DFT results

* Cs2AgAsBr6 [Fm-3m, no. 225]: PET-OMAD-S (machine-learned potential) cell volume V 1268 Å³, number of formula units Z 4, volume per atom 31.69 Å³
* B5P3S3 [Pmm2, no. 25]: r2SCAN cell volume V (Z = 1) 140.4 Å³